Simulation summary

Calculations on chromatite (calcium chromate) with the Bethe-Salpeter equation for an X-ray absorption spectrum (on r2SCAN's bands) yield an O K-edge XANES first-peak cross section (BSE) of 2.52 Mb.